DFT (PBEsol) run on Au₂Co₂O₆Te (space group C2/m, no. 12), (010) biaxial strain, ε = +1.5% finished: net moment = 0.53 μB/atom
r2SCAN meta-GGA run on Au₂NiPt (space group P2/m, no. 10) finished: net moment = 0.27 μB/atom
r2SCAN meta-GGA run on NiCm6Si2S14 (space group P3) finished: electron density of states mass = 9.4 m_e, effective density of conduction states at 300 K = 7.2e+20 per cm³, distance to the next conduction band of its spin = 0.00 eV, hole mass = 7.6 m_e, hole density of states mass = 9.5 m_e, effective density of valence states at 300 K = 7.3e+20 per cm³
r2SCAN+U and HSE06 run on CrF₈H₂K₂ (space group P2₁/c, no. 14) finished: static permittivity = 5.0
r2SCAN meta-GGA run on Ca₂MnRh₄Sb₃ (space group P4̄m2, no. 115) finished: plasma frequency = 2.36 eV, rms Fermi velocity = 2.92 ×10⁵ m/s, resistivity times mean free path = 28.2 ×10⁻¹⁶ Ω m², lowest plasma frequency = 1.36 eV, highest plasma frequency = 2.72 eV, resistivity times mean free path along best axis = 21.2 ×10⁻¹⁶ Ω m²
HSE06 hybrid DFT run on AgF₆LiZn (space group P4₂nm, no. 102) finished: theoretical least direct gap = 2.77 eV
r2SCAN+U run on Ca3YV4O12 (space group Pm) finished: net moment = 0.00 μB/atom
r2SCAN meta-GGA run on dicalcium nitride (Ca₂N) (space group R3̄m, no. 166) finished: energy of formation = -0.90 eV/atom
r2SCAN+rVV10 with HSE06 band edges run on ordered W₀.₅Mo₀.₅TeSe (space group P6̄m2, no. 187), W_Mo defect, in the growth limit that most favours this defect finished: formation energy with Fermi level in mid gap = 0.10 eV
r2SCAN+rVV10 with HSE06 band edges run on antiperovskite BiNSr₃, Te_Bi defect finished: transition level above valence band (+1/0) = 0.92 eV, transition level below conduction band (+1/0) = 0.01 eV
r2SCAN meta-GGA run on Ca3La2Pt2 (space group C2/m) finished: elastic constant (C11) = 46.0 GPa, elastic constant (C12) = 24.6 GPa, elastic constant (C13) = 21.3 GPa, elastic constant (C22) = 59.6 GPa, elastic constant (C23) = 25.0 GPa, elastic constant (C33) = 45.8 GPa
r2SCAN meta-GGA run on MnCu3 (space group Pm-3m) finished: interband ε2 (3 eV) = 15, interband ε2 (5 eV) = 6.0